Computed values

HfVSi [Pnma] was studied in r2SCAN, where its net moment per formula unit equals 0.00 μB.
Hf2ScMn3Ge3 [Amm2] was studied in r2SCAN (remark: another spin order may be lower), where its net moment per formula unit equals 9.04 μB.
Within optPBE-vdW, Co2Cu5Ni5 [C2/m] (remark: another spin order may be lower) is found to have a net moment per formula unit of 5.25 μB.
Within r2SCAN, Co3Pt [I4/mmm] is found to have a net moment per formula unit of 6.23 μB.
Within PBE+U, LiBa2Mn3O6 [Fmmm] (remark: another spin order may be lower) is found to have a net moment per formula unit of 10.00 μB.
vacancy-ordered double perovskite Rb2TiCl6 [Fm-3m] was studied in r²SCAN+rVV10, where its net moment per formula unit equals 0.00 μB.
UAsSe [P4/nmm] was studied in HSE06, where its net moment per formula unit equals 2.66 μB.
Within r2SCAN, W2MoN3 [P4/mmm] is found to have a net moment per formula unit of 0.00 μB.
Within LDA, NiPS4 [C2/m] is found to have a net moment per formula unit of 0.00 μB.
actinium iodide [P63/m] was studied in r²SCAN+rVV10, where its net moment per formula unit equals 0.00 μB.
Ba2IrCuO6 [I4/m] was studied in HSE03 (remark: doubtful; other calculations of this phase find no net moment), where its net moment per formula unit equals 2.00 μB.
Within r2SCAN, KBaSnNbO6 [P4/nmm] is found to have a net moment per formula unit of 0.00 μB.
Within BLYP, MnCr2GeSe6 [R3] (remark: other calculations of this phase find no net moment) is found to have a net moment per formula unit of 9.11 μB.
Within PBEsol, CoPtNi3 [R3m] (remark: another spin order may be lower) is found to have a net moment per formula unit of 4.02 μB.
Fe3Co3Si2 [R3m] was studied in r2SCAN, where its net moment per formula unit equals 11.00 μB.
Within PBEsol, W2Fe3Si [P63/mmc] is found to have a net moment per formula unit of 4.17 μB.
Within r²SCAN+D4, (PBrCl2)(PBr2Cl) [P1] is found to have a net moment per formula unit of 0.00 μB.
Sr2Al6O11 [Pnnm] was studied in r2SCAN, where its net moment per formula unit equals 0.00 μB.
Within r2SCAN, LiSmS2 [R-3m] (remark: 4f moments left out) is found to have a net moment per formula unit of 0.00 μB.
Cs2BeCo2Se4 [P42/nnm] was studied in r2SCAN, where its net moment per formula unit equals 0.00 μB.
Within r2SCAN, Fe2Co [P-3m1] is found to have a net moment per formula unit of 7.21 μB.
MoVPt2Se8 [P2/m] was studied in r²SCAN+rVV10 (remark: doubtful; another spin order may be lower), where its net moment per formula unit equals 3.15 μB.
Within PBE, Hf2Ir2Bi [P4/mbm] is found to have a net moment per formula unit of 0.00 μB.
Within r2SCAN, CaLa2IrO6 [R-3] (remark: the magnetic order is undecided) is found to have a net moment per formula unit of 1.0 μB.
Within r²SCAN+U, KNaMn2O4 [Pm] is found to have a net moment per formula unit of 0.00 μB.
Within r²SCAN+U, Ba2TiSi2O8 [P4bm] is found to have a net moment per formula unit of 0.00 μB.
Within r2SCAN, Hf2InN [P63/mmc] is found to have a net moment per formula unit of 0.00 μB.
PbMn2GeO6 [P4mm] was studied in r2SCAN (remark: another spin order may be lower), where its net moment per formula unit equals 6.01 μB.
Cu2HgSiSe4 [I-42m] was studied in r²SCAN+rVV10, where its net moment per formula unit equals 0.00 μB.
Within r2SCAN, TbAuO2 [R-3m] (remark: 4f moments left out) is found to have a net moment per formula unit of 0.00 μB.
rock-salt calcium telluride was studied in r2SCAN, where its net moment per formula unit equals 0.00 μB.
Within r2SCAN, WReB4 [P-6m2] is found to have a net moment per formula unit of 0.00 μB.